| Crystal | Space group | Functional | Remark | Total magnetic moment [μB per formula unit] |
|---|---|---|---|---|
| BaLaCuZnSi₂ | P3m1, No. 156 | r²SCAN | - | 0.00 |
| Ba3SbTe | P3m1 | r²SCAN+rVV10 | - | 0.00 |
| FeIrCl6 | Fdd2 | r²SCAN+U+rVV10 | - | 0.00 |
| AgRhF6 | P-1 | r²SCAN | - | 2.0 |
| Ba4CaMn2MoO12 | R3m | r²SCAN+U | - | 0.00 |
| delafossite CuGaO2 | R-3m | r²SCAN+rVV10 | - | 0.00 |
| Rb2U3Se8 | C2/m | r²SCAN+rVV10 | - | 2.00 |
| intermetallic RbKPt | P6₃/mmc, No. 194 | r²SCAN | - | 0.00 |
| BaSr7Ca5 | Imm2 | r²SCAN | - | 0.88 |
| rubidium iron iodide Rb₂FeI₄ | P1̄, No. 2 | r²SCAN+U | - | 0.00 |
| magnesium cobalt manganese boride MgCoMn₂B | P4/mmm, No. 123 | HSE06 | another spin order may be lower | 8.96 |
| K₃Na₃Be₄Zn₂P₆ | C2/m, No. 12 | r²SCAN | - | 0.00 |
| LaGeBi₂ | Pmma, No. 51 | optB86b-vdW | - | 0.00 |
| HgCd₂PoTe₂ | P3m1, No. 156 | r²SCAN+rVV10 | - | 0.00 |
| Fr2AgPbF6 | Fm-3m | r²SCAN | - | 0.00 |
| neodymium telluride Nd₅Te₆ | C2/m, No. 12 | r²SCAN | 4f moments left out | 0.00 |
| calcium samarium carbide CaSm₃C | Pm3̄m, No. 221 | r²SCAN | 4f moments left out | 0.99 |
| intermetallic Mo₂Co₃Cu | P6̄m2, No. 187 | GGA-PBEsol | doubtful: two programs disagree under PBEsol; another spin order may be lower | 0.55 |
| L21 VCo₂Al | - | GGA-PBEsol | - | 1.99 |
| potassium neptunium vanadium selenide K₃NpV₂Se₆ | C2/m, No. 12 | r²SCAN+rVV10 | - | 8.00 |
| magnesium cobalt boride Mg₂Co₅B₄ | Fmmm, No. 69 | r²SCAN | the magnetic order is undecided | 0.82 |
| sodium indium chromium selenide Na₂InCrSe₄ | P2/m, No. 10 | r²SCAN | - | 0.00 |
| Ag32O16N16SeS7 | P1 | r²SCANh | - | 0.00 |
| Sr2CrPbO6 | Fm-3m | GGA-PBEsol | another spin order may be lower | 2.0 |